Task: estimate the DFT (r2SCAN) result for BaMo2H8 in Cm.
Answer: real part of the dielectric function at 633 nm 2.3 and optical dielectric constant (imaginary part, 633 nm) 7.9